First-principles data

Hg3Te2S in P-4m2 / r2SCAN+rVV10 / net magnetization 0.0 μB per atom